First-principles data

Formula; Space group; Case; Theory; Remark; Conduction-band effective mass [m_0]
Nb₂CoIrSi₂; P-4m2, #115; 1 + 1 superlattice; MS2; doubtful; 0.23